| formula | symmetry | case | functional | remark | result |
|---|---|---|---|---|---|
| CdAu3Li | C2/c | - | linear response in r2SCAN | - | electron-phonon coupling λ 0.35 |
| BeCdTe2 | P-4m2 | - | r2SCAN+rVV10 | - | bulk over shear modulus 2.25; longitudinal sound speed 3.80 km/s; transverse sound speed 2.01 km/s; mean sound speed 2.25 km/s; Debye temperature 220 K; minimum lattice thermal conductivity 0.47 W/(m K) |
| Zn2La | P-62m | - | r2SCAN | - | field gradient Vzz (La) -9.30 ×10²¹ V/m²; field gradient's asymmetry (La) 0.93; quadrupole coupling size (La) 46.3 MHz; highest NQR line (La) 8.99 MHz |
| Ba4Se2STe | Pmmm | - | PBEsol | - | static dielectric constant 15 |
| Al3YC3 | P6_3/mmc | (10-11) surface, terminated by a half-occupied layer of Y over AlC | r2SCAN | - | work function 3.5 eV |
| Zn5Nb | Cmmm | (010) surface | r2SCAN | - | work function 3.3 eV |
| In2Sr3O5Se | P4/mmm | fixed Ba3In2O5Se cell | HSE06 | - | lowest optical phonon at the zone centre (negative if imaginary) -94.90 cm⁻¹ |
| SnTi3O8 | P2 | +1.5% uniaxial deformation along [100] | GFN1-xTB (tight binding) | - | hole mass (harmonic mean over directions) 1.241 m_e; energy relative to the unstrained cell 1.325 meV/atom; uniaxial stress, positive in tension 3.002 GPa |
| AlGaSbAs | R3m | - | r2SCAN + spin-orbit coupling | The undoped crystal's own electrons and holes change the coefficient by 10 μV/K or more up to 10¹⁹ per cm³ at 300 K, up to 10¹⁹ at 600 K and up to 10²⁰ at 900 K, and the second set's often at heavier doping and lower temperature too. Those values, of which some even have their sign reversed, hang on the gap, and on giving electrons and holes the same relaxation time. r2SCAN usually makes a gap too narrow. HSE06 gives these bands a gap of 0.04 eV | undoped Seebeck coefficient with scattering by density of states (300 K) -112 μV/K; undoped Seebeck coefficient with scattering by density of states (600 K) -117 μV/K; undoped Seebeck coefficient with scattering by density of states (900 K) -99 μV/K |
| Co2Mn2Ti2GeSi | P-4m2 | - | r2SCAN | - | mean Bader basin volume (Ti) 8.8 Å³; mean Bader basin volume (Mn) 11.8 Å³; mean Bader basin volume (Co) 12.6 Å³; mean Bader basin volume (Ge) 14.2 Å³; mean Bader basin volume (Si) 13.1 Å³ |
| Ga2Pt9Rh | P4/mmm | - | r2SCAN | - | sizes of spin moments (with spin-orbit coupling, Rh) 0.85 μB |
| BeTe (100)/Ag2O3 (010) heterojunction | - | - | r2SCAN+rVV10 with HSE06 band edges | - | valence offset (film less substrate) 1.43 eV; conduction offset (film less substrate) 2.11 eV |
| Sn3Mg4 | Immm | - | r2SCAN | - | elastic constant (C11) 71.4 GPa; elastic constant (C12) 30.6 GPa; elastic constant (C13) 39.7 GPa; elastic constant (C22) 91.4 GPa; elastic constant (C23) 30.5 GPa; elastic constant (C33) 80.3 GPa |
| Ag6TiZr2Hf3 | Cmm2 | - | r2SCAN+SOC | - | formation energy -0.1 eV per atom |
| Ag4MgCa5 | P4/mmm | - | r2SCAN | - | colour CIELAB (L*) 82; colour CIELAB (a*) 6; colour CIELAB (b*) 2; colour CIELAB (C*) 6 |
| Al6CuRh | Fm-3m | - | PBEsol | - | lowest optical phonon at the zone centre (negative if imaginary) 77.17 cm⁻¹ |